HSE run on Ba2CoPtN (No. 123) (remark: not the ground state; doubtful) finished: conventional cell volume = 112.6 Å³, number of formula units Z = 1, volume per atom = 22.52 Å³
GGA-PBEsol run on GeSb (Pm-3m) finished: cell volume = 44.06 Å³, number of formula units Z = 1
GGA-PBEsol run on Pb2NbTiO6 (No. 160) finished: unit-cell volume (hexagonal axes, Z = 3) = 379.2 Å³
MACE-MPA-0 (machine-learned potential) run on ordered Ta0.25Nb0.75As0.5Sb0.5 (No. 8) finished: unit-cell volume = 312.1 Å³, number of atoms in the cell = 16
r²SCAN run on Ca2Cu9Zn8 (No. 166) finished: volume of the conventional unit cell (hexagonal axes, 57 atoms) = 825.4 Å³, volume per atom = 14.48 Å³
r²SCAN+rVV10 run on ZnBeTe2 (No. 115) finished: unit-cell volume (4 atoms) = 100.7 Å³
r²SCAN+D3(BJ) run on Cd2OS (No. 122) finished: unit cell volume (16 atoms) = 320.1 Å³
GGA-PBEsol run on Mn5Fe2Ni3 (Cmmm) finished: cell volume V = 226.5 Å³, number of atoms in the cell = 20
DFT-LDA run on B2NP (No. 160) finished: unit cell volume (hexagonal axes, Z = 3) = 102.3 Å³
HSE run on wurtzite ZnTe (P63mc) finished: cell volume V (Z = 2) = 116.3 Å³
SevenNet-l3i5 (machine-learned potential) run on TlBi (No. 123) (remark: doubtful: it relaxed to a cell whose proportions differ from the given one's by over 8%) finished: cell volume V = 65.46 Å³, number of formula units Z = 1, volume per atom = 32.73 Å³
r²SCAN run on Sc4Sb3AsO12 (No. 160) finished: conventional cell volume (hexagonal axes) = 884.0 Å³, number of formula units Z = 3, volume per atom = 14.73 Å³
r²SCAN run on rock-salt SrO (Fm-3m) finished: cell volume V = 137.4 Å³, number of formula units Z = 4
MACE-MPA-0 (machine-learned potential) run on BTaC2 (No. 160) (remark: doubtful: it relaxed to a cell whose proportions differ from the given one's by over 8%) finished: unit cell volume (hexagonal axes) = 117.1 Å³, number of formula units Z = 3
MACE-MPA-0 (machine-learned potential) run on V4Pd3Pt (No. 42) finished: cell volume V = 456.6 Å³, number of formula units Z = 4
SevenNet-0 (machine-learned potential) run on SnSi5C6 (No. 156) finished: cell volume V = 137.8 Å³, number of formula units Z = 1
GGA-PBEsol run on TiWRe2 (No. 225) finished: unit cell volume (Z = 4) = 238.2 Å³
PBE+D3(BJ) run on Cd2SeTe (No. 115) finished: unit cell volume = 125.1 Å³, number of formula units Z = 1, volume per atom = 31.27 Å³
GGA-PBE run on KGe2Br5 (No. 140) finished: cell volume V = 1042 Å³, number of formula units Z = 4, volume per atom = 32.56 Å³
GGA-PBE run on ScIn2AlN4 (No. 65) finished: volume of the conventional unit cell = 375.9 Å³, number of formula units Z = 4
PET-MAD-S 1.6 (machine-learned potential) run on ordered SnS0.25Se0.5Te0.25 (No. 25) finished: unit cell volume = 232.2 Å³, number of atoms in the cell = 8, volume per atom = 29.03 Å³
GGA-PBEsol run on Pt (platinum) (No. 225) finished: unit cell volume = 59.90 Å³, number of atoms in the cell = 4, volume per atom = 14.97 Å³
r²SCAN+rVV10 run on Y3BiS6 (No. 12) finished: volume of the conventional unit cell (40 atoms) = 1041 Å³
r²SCAN+rVV10 run on BaMgCdAs2 (P3m1) finished: volume of the unit cell (Z = 1) = 134.7 Å³, volume per atom = 26.93 Å³